Calculated properties

When tetragonal HfRh4Zn2Ga (space group P4/mmm) is calculated with r2SCAN, the unit cell volume (8 atoms) is 113.6 Å³.